formula	symmetry	functional	result
Ti2Nb2FeAl7	No. 44	r²SCAN	unit cell volume (24 atoms) 366.3 Å³; volume per atom 15.26 Å³
La2Zn2BN3	No. 7	r²SCAN	cell volume V 484.8 Å³; number of atoms in the cell 32
SmCo2P2	No. 139	r²SCAN	volume of the unit cell 142.6 Å³; number of atoms in the cell 10
Sr5C2Te	No. 187	r²SCAN	conventional cell volume (8 atoms) 335.4 Å³